With DFT (r2SCAN), we obtain for AlNb₅Sb₃ (P6₃/mcm, #193) a unit cell volume (Z = 2) of 335.2 Å³ and a volume per atom of 18.62 Å³.
With DFT (LDA), we obtain for AgMo (P4/nmm) a unit cell volume (4 atoms) of 62.78 Å³.
Calculations on WTiS2Se2 (P3m1) with rev-vdW-DF2 yield a unit cell volume (Z = 1) of 118.6 Å³.
Calculations on chalcopyrite GaCuSe₂ with CHGNet 0.3.0 (machine-learned potential) yield a unit cell volume (Z = 4) of 361.1 Å³ and a volume per atom of 22.57 Å³.
With MACE-MPA-0 (machine-learned potential), we obtain for RbLiMgO2 (C2/m) a unit cell volume (Z = 4) of 294.4 Å³ and a volume per atom of 14.72 Å³.
Calculations on LiI (P3̄m1, #164) with r2SCAN+D3(BJ) yield a unit cell volume of 127.6 Å³, a number of formula units Z of 2 and a volume per atom of 31.90 Å³.
Calculations on Mn₂Ti Laves phase with DFT (r2SCAN) (remark: doubtful) yield a unit cell volume (Z = 4) of 185.2 Å³ and a volume per atom of 15.44 Å³.
Calculations on Mo₃W₃C₄ (P6̄m2, #187) with DFT (r2SCAN) yield a unit cell volume of 116.6 Å³ and a number of formula units Z of 1.
With DFT (PBE), we obtain for Cu2AlGaSe4 (P-3m1) a unit cell volume of 185.3 Å³ and a number of formula units Z of 1.
With DFT (LDA), we obtain for CrW₂Ta (Imm2, #44) a unit cell volume of 118.6 Å³ and a number of formula units Z of 2.
Calculations on face-centered cubic Ta with DFT (LDA) yield a unit cell volume of 70.88 Å³ and a number of atoms in the cell of 4.
With DFT (r2SCAN), we obtain for LiKO (P4/nmm, #129) a unit cell volume of 77.64 Å³ and a number of atoms in the cell of 6.